Computed values

KO3Br in R3m, No. 160 by SevenNet-0 (machine-learned potential) → conventional cell volume (hexagonal axes, 15 atoms) 277.7 Å³, volume per atom 18.51 Å³
K2Mg3SnP4 in C222 by PBEsol → volume of the unit cell 503.9 Å³, number of atoms in the cell 20
HfCdMgLi2O5 in Cm, No. 8 by r2SCAN → unit cell volume (60 atoms) 628.2 Å³
Sn6LiTe2 in P-3m1, No. 164 by PBEsol → unit cell volume (Z = 1) 248.0 Å³, volume per atom 27.56 Å³